Calculated properties

When the radium lead fluoride Ra4PbF10 (R-3m) is calculated with HSE06, the calculated energy band gap is 6.16 eV.